{"compound": "Fm-3m Pt(111) on Fd-3m NdPt2(111)", "method": "r2SCAN+rVV10", "work of separation (WoS) [J/m²]": 4.23, "d_min (film–substrate) [angstrom]": 2.63, "V_CPD [eV]": 2.21}
{"compound": "Li (100) on top of Mg₃Sb₂ (10-11)", "method": "r2SCAN+rVV10", "remark": "this method failed a lab check: work of separation", "work of separation (WoS) [J/m²]": 1.04}
{"compound": "Ir₃Si (001) on top of YGe (001)", "method": "r2SCAN+rVV10", "work of separation (WoS) [J/m²]": 3.88, "d_min (film–substrate) [angstrom]": 2.39, "V_CPD [eV]": 2.02}
{"compound": "I4/mmm In(101) on Pm-3m YB6(111)", "method": "r2SCAN+rVV10", "work of separation (WoS) [J/m²]": 0.983, "d_min (film–substrate) [angstrom]": 2.56, "V_CPD [eV]": -0.252}
{"compound": "Ba₃P₁₄ (010) on top of Ca₄As₂O (001)", "method": "r2SCAN+rVV10", "work of separation (WoS) [J/m²]": 0.473, "d_min (film–substrate) [angstrom]": 2.87, "interfacial dipole [eV]": 1.09}
{"compound": "AlInN₂ (010) [wurtzite (10-10)] on top of ZnGeN₂ (100)", "method": "r2SCAN+rVV10", "work of separation (WoS) [J/m²]": 3.87, "d_min (film–substrate) [angstrom]": 1.91, "interfacial dipole [eV]": -0.846}
{"compound": "Ru (0001) on top of TiSi (210)", "method": "r2SCAN+rVV10", "work of separation (WoS) [J/m²]": 4.55, "d_min (film–substrate) [angstrom]": 2.27, "V_CPD [eV]": 0.598}
{"compound": "Ba₂Nb₅O₉ (001) on top of SnTe (100)", "method": "r2SCAN+rVV10", "remark": "this method failed a lab check: work of separation", "work of separation (WoS) [J/m²]": 0.890}
{"compound": "I-42d AgGaTe2(101) on Fm-3m Mg2Ge(110)", "method": "r2SCAN+rVV10", "work of separation (WoS) [J/m²]": 0.848, "d_min (film–substrate) [angstrom]": 2.61, "interfacial dipole [eV]": 0.501}
{"compound": "ScAl₃ (110) on top of AgAlTe₂ (101)", "method": "r2SCAN+rVV10", "remark": "this method failed a lab check: work of separation", "work of separation (WoS) [J/m²]": 1.33}
{"compound": "YScO₃ (100) on top of GdScO₃ (100)", "method": "r2SCAN+rVV10", "work of separation (WoS) [J/m²]": 3.26, "d_min (film–substrate) [angstrom]": 2.09, "interfacial dipole [eV]": 0.00}
{"compound": "Na (110) on top of RuAl (110), coincidence cell 2", "method": "r2SCAN+rVV10", "work of separation (WoS) [J/m²]": 1.45, "d_min (film–substrate) [angstrom]": 2.80, "V_CPD [eV]": -1.92}
{"compound": "TiSi₂ (111) [Fddd] on top of TaN (10-11) [P-62m]", "method": "r2SCAN+rVV10", "work of separation (WoS) [J/m²]": 2.55, "d_min (film–substrate) [angstrom]": 1.80, "V_CPD [eV]": 0.494}
{"compound": "Ir(001) on MgF2(100) (rutile structure)", "method": "r2SCAN+rVV10", "remark": "this method failed a lab check: a work of adhesion's change between two substrates", "interfacial cleavage energy [J/m²]": 0.44, "min(W_sep, 2γ_metal) [J/m²]": 0.44, "contact angle θ [degrees]": 151}
{"compound": "PtSe₂ (0001) on top of Ba₂Bi₂O₅ (011)", "method": "r2SCAN+rVV10", "remark": "this method failed a lab check: work of separation", "work of separation (WoS) [J/m²]": 0.360}
{"compound": "R-3m Bi4Te3(10-11) on P4/nmm PrOCl(001)", "method": "r2SCAN+rVV10", "work of separation (WoS) [J/m²]": 0.21, "d_min (film–substrate) [angstrom]": 3.23, "interfacial dipole [eV]": -0.21}
{"compound": "P42/mnm GeO2(100) on I4/mmm PbF4(001)", "method": "r2SCAN+rVV10", "work of separation (WoS) [J/m²]": 0.65, "d_min (film–substrate) [angstrom]": 1.90, "interfacial dipole [eV]": -1.45}
{"compound": "SrTiO₃ (110) on top of Sb₂Te₃ (0001)", "method": "r2SCAN+rVV10", "work of separation (WoS) [J/m²]": 0.309, "d_min (film–substrate) [angstrom]": 3.24, "interfacial dipole [eV]": 0.00513}
{"compound": "BAsO₄ (100) on top of NaMgAs (001)", "method": "r2SCAN+rVV10", "work of separation (WoS) [J/m²]": 0.25, "d_min (film–substrate) [angstrom]": 2.27, "interfacial dipole [eV]": 1.59}
{"compound": "Ge (110) on top of ScAlN₂ (010) [wurtzite (10-10)], coincidence cell 2", "method": "r2SCAN+rVV10", "work of separation (WoS) [J/m²]": 1.67, "d_min (film–substrate) [angstrom]": 1.93, "interfacial dipole [eV]": 2.08}
{"compound": "ScNiBi (110) on top of NbO₂ (100)", "method": "r2SCAN+rVV10", "work of separation (WoS) [J/m²]": 1.33, "d_min (film–substrate) [angstrom]": 2.00, "interfacial dipole [eV]": 0.14}
{"compound": "NiSi₂ (111) on top of Cr₂AlC (0001)", "method": "r2SCAN+rVV10", "work of separation (WoS) [J/m²]": 4.10, "d_min (film–substrate) [angstrom]": 2.27, "V_CPD [eV]": -0.17}
{"compound": "Bi₂Te₂Se (0001) on top of ZnTe (111)B", "method": "r2SCAN+rVV10", "work of separation (WoS) [J/m²]": 0.35, "d_min (film–substrate) [angstrom]": 2.57}
{"compound": "GaP (100) on top of t-HfO₂ (001)", "method": "r2SCAN+rVV10", "work of separation (WoS) [J/m²]": 0.55, "d_min (film–substrate) [angstrom]": 1.95, "interfacial dipole [eV]": 0.48}
{"compound": "P-3m1 SiTe2(0001) on P63/mmc Ti2GaC(0001)", "method": "r2SCAN+rVV10", "work of separation (WoS) [J/m²]": 3.27, "d_min (film–substrate) [angstrom]": 2.57, "V_CPD [eV]": -0.09}
{"compound": "MgWO₄ (010) covered by Au (001)", "method": "r2SCAN+rVV10", "remark": "this method failed a lab check: a work of adhesion's change between two substrates", "interfacial cleavage energy [J/m²]": 0.570, "min(W_sep, 2γ_metal) [J/m²]": 0.570, "contact angle θ [degrees]": 126}
{"compound": "I4/mcm Zr2Ni(110) on C2/m Ga4GeO8(20-1)", "method": "r2SCAN+rVV10", "remark": "this method failed a lab check: work of separation", "work of separation (WoS) [J/m²]": 1.80}
{"compound": "AgCuS (100) on top of RbHoS₂ (0001)", "method": "r2SCAN+rVV10", "work of separation (WoS) [J/m²]": 0.33, "d_min (film–substrate) [angstrom]": 3.48}
{"compound": "SrMg₂As₂ (10-11) on top of Ag₂ZnSnS₄ (103)", "method": "r2SCAN+rVV10", "work of separation (WoS) [J/m²]": 0.82, "d_min (film–substrate) [angstrom]": 2.40, "interfacial dipole [eV]": -1.48}
{"compound": "MgGeO₃ (110) on top of Sb₂Te₃ (0001)", "method": "r2SCAN+rVV10", "work of separation (WoS) [J/m²]": 0.302, "d_min (film–substrate) [angstrom]": 3.11, "interfacial dipole [eV]": 0.261}
{"compound": "Fm-3m PtIn2(111) on Fm-3m Cu(111), fit 2", "method": "r2SCAN+rVV10", "work of separation (WoS) [J/m²]": 2.14, "d_min (film–substrate) [angstrom]": 2.47, "V_CPD [eV]": -0.700}
{"compound": "P-3m1 SrMg2Sb2(0001) on P63/mmc WS2(0001)", "method": "r2SCAN+rVV10", "work of separation (WoS) [J/m²]": 0.372, "d_min (film–substrate) [angstrom]": 2.85, "interfacial dipole [eV]": -0.0809}